DFT-r2SCAN gives GaTi4S8 (F-43m) a hull distance of 0.0 meV/atom, a cohesive energy (E_coh) of 4.94 eV/atom, a density of states at the Fermi energy of 0.20 per eV per atom, a γ_bare of 6.2 mJ/(mol K²) and a mass per unit volume of 3.44 g/cm3.
DFT-r2SCAN gives Ir2NiZr (#123) a hull distance of 19 meV/atom, a cohesive energy (E_coh) of 6.81 eV/atom, a density of states at the Fermi energy of 0.70 per eV per atom, a γ_bare of 6.60 mJ/(mol K²), a mass per unit volume of 15.08 g/cm3 and a formation enthalpy with spin-orbit coupling of -0.659 eV/atom.
DFT-r2SCAN gives MoNbV2 (#51) a hull distance of 70 meV/atom, a cohesive energy (E_coh) of 5.39 eV/atom, a density of states at the Fermi energy of 1.02 per eV per atom, a γ_bare of 9.64 mJ/(mol K²) and a mass per unit volume of 8.03 g/cm3.
DFT-r2SCAN gives B4La2PtRh4 (#69) a hull distance of 47 meV/atom, a cohesive energy (E_coh) of 6.21 eV/atom, a density of states at the Fermi energy of 0.42 per eV per atom, a γ_bare of 11.0 mJ/(mol K²), a mass per unit volume of 9.67 g/cm3 and a formation enthalpy with spin-orbit coupling of -0.743 eV/atom.